DFT results

compound & symmetry & case & theory & strain perpendicular to the (0001) plane [%] \\
\hline
AlInS3 & R3c & +2% biaxial strain in the (0001) plane & GGA-PBEsol & -1.485 \\
ordered BaGa0.5Al0.5 & R3m & +3% biaxial strain in the (0001) plane & r²SCAN & -0.531 \\
Zn4Cd2MgTe7 & R3m & +1.5% biaxial strain in the (0001) plane & r²SCAN & -0.988 \\
NaNbS2 & P-6m2 & -3% biaxial strain in the (0001) plane & HSE & 1.415 \\